[r2SCAN] lithium niobium oxide (LiNbO3) (#42): conventional cell volume (60 atoms) = 1015 Å³
[optB88-vdW] fct CoPt: cell volume V (Z = 1) = 26.99 Å³, volume per atom = 13.50 Å³
[PBE+D3(BJ)] W2S3Te (#156): unit cell volume = 113.1 Å³, number of formula units Z = 1
[r2SCAN] MgAl2GeN4 (#121): cell volume V = 176.4 Å³, number of atoms in the cell = 16
[r2SCAN] Sr-Mg-Pt compound Sr3MgPt3 (#63): cell volume (28 atoms) = 710.9 Å³
[PBEsol] Nb2Zr2C3N (#166): unit-cell volume (hexagonal axes, Z = 3) = 280.7 Å³, volume per atom = 11.69 Å³
[vdW-DF-C09] cesium tin antimonide (CsSnSb) (#186): cell volume (6 atoms) = 242.1 Å³, volume per atom = 40.35 Å³
[PBEsol] Hg2SrZnO4 (P2/m): unit cell volume = 130.3 Å³, number of atoms in the cell = 8, volume per atom = 16.28 Å³